With DFT (PBEsol), we obtain for CuTa2O6 [P42/mnm] a cell volume V (Z = 2) of 204.3 Å³.